Formula, Symmetry, Case, Theory, Remark, Result, expt.
Ca3SnTe4, P4/mmm, temperature: 300, Boltzmann equation in the hybrid HSE06, -, "average lattice thermal conductivity at 300 K from the Boltzmann transport equation (HSE06) 2.14 W/(m K); lattice thermal conductivity along the least conductive direction at 300 K (BTE, HSE06) 1.24 W/(m K); κL anisotropy (max/min) at 300 K from the HSE06 phonon BTE 2.09; mean frequency-normalised phonon linewidth at 300 K from HSE06 Boltzmann transport 4.03 %; coherence (tunnelling) conductivity normalised to total κL at 300 K (HSE06 + BTE) 8.64 %", -
kyanite (Al2SiO5), -, temperature: 300, Boltzmann equation in the hybrid HSE06, -, "average lattice thermal conductivity at 300 K from the Boltzmann transport equation (HSE06) 22.05 W/(m K); lattice thermal conductivity along the least conductive direction at 300 K (BTE, HSE06) 20.11 W/(m K); κL anisotropy (max/min) at 300 K from the HSE06 phonon BTE 1.26; mean frequency-normalised phonon linewidth at 300 K from HSE06 Boltzmann transport 0.80 %; coherence (tunnelling) conductivity normalised to total κL at 300 K (HSE06 + BTE) 3.92 %", "thermal conductivity = 14.18 W/(m K) (kyanite, 295 K)"
K2LiAlAs2, Ibam, temperature: 300, Boltzmann equation in the hybrid HSE06, -, "average lattice thermal conductivity at 300 K from the Boltzmann transport equation (HSE06) 2.95 W/(m K); lattice thermal conductivity along the least conductive direction at 300 K (BTE, HSE06) 1.36 W/(m K); κL anisotropy (max/min) at 300 K from the HSE06 phonon BTE 3.16; mean frequency-normalised phonon linewidth at 300 K from HSE06 Boltzmann transport 1.50 %; coherence (tunnelling) conductivity normalised to total κL at 300 K (HSE06 + BTE) 5.00 %", -
PbFCl-type BaIF, -, temperature: 300, Boltzmann equation in the hybrid HSE06, -, "average lattice thermal conductivity at 300 K from the Boltzmann transport equation (HSE06) 1.23 W/(m K); lattice thermal conductivity along the least conductive direction at 300 K (BTE, HSE06) 0.77 W/(m K); κL anisotropy (max/min) at 300 K from the HSE06 phonon BTE 1.90; mean frequency-normalised phonon linewidth at 300 K from HSE06 Boltzmann transport 5.04 %; coherence (tunnelling) conductivity normalised to total κL at 300 K (HSE06 + BTE) 9.33 %", -
Zr2CoCuSn2, P-4m2, temperature: 300, Boltzmann equation in the hybrid HSE06, -, "average lattice thermal conductivity at 300 K from the Boltzmann transport equation (HSE06) 12.33 W/(m K); lattice thermal conductivity along the least conductive direction at 300 K (BTE, HSE06) 10.30 W/(m K); κL anisotropy (max/min) at 300 K from the HSE06 phonon BTE 1.30; mean frequency-normalised phonon linewidth at 300 K from HSE06 Boltzmann transport 0.63 %; coherence (tunnelling) conductivity normalised to total κL at 300 K (HSE06 + BTE) 1.05 %", -
CsCrVO3F3, Pnma, temperature: 300, Boltzmann equation in the hybrid HSE06, without scattering by spins, "average lattice thermal conductivity at 300 K from the Boltzmann transport equation (HSE06) 1.83 W/(m K); lattice thermal conductivity along the least conductive direction at 300 K (BTE, HSE06) 1.58 W/(m K); κL anisotropy (max/min) at 300 K from the HSE06 phonon BTE 1.27", -
Mg3Ge2Te6, P-31c, temperature: 300, Boltzmann equation in the hybrid HSE06, -, "average lattice thermal conductivity at 300 K from the Boltzmann transport equation (HSE06) 1.23 W/(m K); lattice thermal conductivity along the least conductive direction at 300 K (BTE, HSE06) 0.78 W/(m K); κL anisotropy (max/min) at 300 K from the HSE06 phonon BTE 1.86; mean frequency-normalised phonon linewidth at 300 K from HSE06 Boltzmann transport 3.51 %; coherence (tunnelling) conductivity normalised to total κL at 300 K (HSE06 + BTE) 13.69 %", -